First-principles data

Formula & Symmetry & Functional & Cell volume per atom [A^3/atom] \\
\hline
TlLa2AlTa2O10 & C2/c & r2SCAN & 14 \\